Simulation summary

- 27R-SiC in R3m, B on C's site, site 3a at 0 0 0.03: r2SCAN with HSE06 band edges transition level above valence band (+1/0) 0.38 eV, transition level below conduction band (+1/0) 2.54 eV, transition level above valence band (0/-1) 1.04 eV, transition level below conduction band (0/-1) 1.88 eV [experiment: SiC (4H, P63mc): defect level above the valence band = 280 meV (for B, acceptor, hexagonal site); SiC (6H, P63mc): defect level above the valence band = 698 meV (for B, acceptor, hexagonal site, photoluminescence)]
- P-phase Cu2MoS4, F_S center: hybrid DFT (HSE06) transition level above valence band (+1/0) 0.80 eV, transition level below conduction band (+1/0) 1.03 eV
- AlSnSbO6 in P-31c, Sn_Sb center: hybrid DFT (HSE06) (remark: further charges may be stable) transition level above valence band (0/-1) 0.93 eV, transition level below conduction band (0/-1) 2.63 eV
- amorphous Si2N2O, Mo on Si's site, mean over sites: hybrid DFT (HSE06) (remark: this method failed its lab check in oxides; a learned potential made the glass) transition level above valence band (+2/+1) 0.36 eV, transition level below conduction band (+2/+1) 4.33 eV, transition level above valence band (+1/0) 1.57 eV, transition level below conduction band (+1/0) 3.11 eV, transition level above valence band (0/-1) 3.23 eV, transition level below conduction band (0/-1) 1.45 eV
- GeSb4S7 in P21/m, Ga on Ge's site: hybrid DFT (HSE06) transition level above valence band (+1/-1) 1.03 eV, transition level below conduction band (+1/-1) 0.60 eV
- M-type HoTaO4, Mg_Ho center: hybrid DFT (HSE06) (remark: 4f levels left out) transition level above valence band (+3/+2) 0.50 eV, transition level below conduction band (+3/+2) 5.22 eV
- H-type La2Si2O7, C_O center, Wyck. 2i, x/a = 0.3, y/b = 0.9, z/c = 0.98: hybrid DFT (HSE06) (remark: further charges may be stable) transition level above valence band (+1/0) 3.26 eV, transition level below conduction band (+1/0) 3.62 eV, transition level above valence band (0/-1) 3.50 eV, transition level below conduction band (0/-1) 3.38 eV, transition level above valence band (-1/-2) 3.86 eV, transition level below conduction band (-1/-2) 3.02 eV
- Pb2ZrTiO6 in R3m, As_Ti center: hybrid DFT (HSE06) transition level above valence band (+1/-1) 2.52 eV, transition level below conduction band (+1/-1) 1.38 eV
- Mg2CdZnSe4 in I-42m, Li_Mg center: r2SCAN+rVV10 with HSE06 band edges (remark: further charges may be stable) transition level above valence band (0/-1) 0.67 eV, transition level below conduction band (0/-1) 2.05 eV
- C in Fd-3m, (Be_C–Mg_C) defect complex: DFT (r2SCAN) transition level above valence band (+1/0) 0.10 eV, transition level above valence band (0/-1) 1.82 eV, transition level above valence band (-1/-2) 2.73 eV
- AlN, (B_Al–Be_Al) defect complex: hybrid DFT (HSE06) (remark: the host may rearrange around B_Al–Be_Al(+1)) transition level above valence band (+1/0) 0.27 eV, transition level below conduction band (+1/0) 5.33 eV
- CrVO4-type InPO4 in Cmcm, O vacancy, site 8f at 0 0.25 0.06: r2SCAN with HSE06 band edges (remark: further charges may be stable) transition level above valence band (+2/+1) 1.50 eV, transition level below conduction band (+2/+1) 2.96 eV, transition level above valence band (+1/0) 1.77 eV, transition level below conduction band (+1/0) 2.69 eV
- β-Ga2O3 in C2/m, S_O center, Wyck. 4i, x/a = 0.16, y/b = 0, z/c = 0.61: DD-RSH-CAM (remark: further charges may be stable) transition level above valence band (+2/0) 2.64 eV, transition level below conduction band (+2/0) 3.09 eV
- CuInSiS4 in I-4, N_S center: r2SCAN with HSE06 band edges transition level above valence band (0/-1) 1.13 eV, transition level below conduction band (0/-1) 1.59 eV
- Sc2Se3 in C2/m, Sc_i center: r2SCAN with HSE06 band edges (remark: further charges may be stable) transition level above valence band (+3/+2) 1.29 eV, transition level below conduction band (+3/+2) 0.11 eV, transition level above valence band (+2/+1) 1.35 eV, transition level below conduction band (+2/+1) 0.05 eV, transition level above valence band (+1/0) 1.39 eV, transition level below conduction band (+1/0) 0.01 eV
- HgZn2Se3 in Cc, Hg vacancy: hybrid DFT (HSE06) transition level above valence band (+2/0) 0.29 eV, transition level below conduction band (+2/0) 1.15 eV, transition level above valence band (0/-2) 0.50 eV, transition level below conduction band (0/-2) 0.93 eV
- LiHo3Ge2O8F2 in C2/c, V_O center, 8f site at (0.23, 0.41, 0.67): hybrid DFT (HSE06) (remark: further charges may be stable; 4f levels left out) transition level above valence band (+2/0) 2.95 eV, transition level below conduction band (+2/0) 3.23 eV
- AgCd2GaS4 in I-42m, V_Ag center: DD-RSH-CAM (remark: further charges may be stable) transition level above valence band (+1/-1) 0.61 eV, transition level below conduction band (+1/-1) 2.08 eV
- ZnO, (N_O–H_i) defect complex: hybrid DFT (HSE06) transition level above valence band (+1/0) 0.28 eV, transition level below conduction band (+1/0) 2.25 eV
- a-Hf0.3333O0.6667, Co_i center, site-to-site average: DFT (r2SCAN) (remark: the same calculation in HSE06 failed its lab check; a learned potential made the glass) transition level above valence band (+3/+2) 0.75 eV, transition level above valence band (+2/+1) 2.38 eV, transition level above valence band (+1/0) 3.54 eV
- MoTe2 in P-6m2, Mo_Te center, 2g site at (0, 0, 0.24): hybrid DFT (HSE06) (remark: further charges may be stable) transition level above valence band (+2/+1) 0.15 eV, transition level below conduction band (+2/+1) 1.12 eV, transition level above valence band (+1/0) 0.21 eV, transition level below conduction band (+1/0) 1.07 eV, transition level above valence band (0/-1) 0.75 eV, transition level below conduction band (0/-1) 0.53 eV
- lithium niobate-type ZnGeO3, V_Zn center: r2SCAN with HSE06 band edges transition level above valence band (+2/+1) 0.53 eV, transition level below conduction band (+2/+1) 3.14 eV, transition level above valence band (-1/-2) 1.23 eV, transition level below conduction band (-1/-2) 2.45 eV
- MgZn7Se8 in F-43m, Zr_Mg center: DD-RSH-CAM (remark: further charges may be stable) transition level above valence band (+2/+1) 1.62 eV, transition level below conduction band (+2/+1) 1.54 eV, transition level above valence band (+1/0) 2.67 eV, transition level below conduction band (+1/0) 0.50 eV
- Y2(CN2)3 in R-3c, Mn on Y's site: hybrid DFT (HSE06) transition level above valence band (+1/0) 0.82 eV, transition level below conduction band (+1/0) 4.40 eV, transition level above valence band (0/-1) 1.60 eV, transition level below conduction band (0/-1) 3.63 eV